DFT results

TcRb2O4 in Pnma by r2SCAN → nearest neighbours (Tc–O) 1.76 Å, nearest neighbours (Rb–O) 2.76 Å
Ba2BeNpSe5 in Cmc21 by r2SCAN+rVV10 → cohesive energy 4.78 eV/atom, density 5.95 g/cm³, formation energy with spin-orbit coupling -1.803 eV/atom